Calculated properties

ScTiPt (#189) by PBEsol+DMFT -> Sommerfeld coefficient 4.956 mJ/(mol K²)
Y3RhIn2Al3 (P-62m), (10-10) surface, 6.2 Å film by PBEsol+DMFT -> Sommerfeld coefficient 20.655 mJ/(mol K²)
NiPt$_{5}$Zn$_{4}$ (#123) by PBEsol+DMFT -> Sommerfeld coefficient 19.28 mJ/(mol K²)
ZrNiZnAl (#164) by PBEsol+DMFT -> Sommerfeld coefficient 6.484 mJ/(mol K²)
(10$\bar{1}$0) TiNb$_{2}$C surface (#194), 8.0 Å thick film by PBEsol+DMFT -> Sommerfeld coefficient 19.240 mJ/(mol K²)
ordered Fe$_{3}$Al$_{0.5}$Ga$_{0.5}$ (#38) by PBEsol+DMFT -> Sommerfeld coefficient 78.16 mJ/(mol K²)
VPd$_{5}$ (#65) by PBEsol+DMFT -> Sommerfeld coefficient 32.310 mJ/(mol K²)
(001) Ni$_{2}$Cu surface (#15), 6.1 Å thick film by PBEsol+DMFT -> Sommerfeld coefficient 62.97 mJ/(mol K²)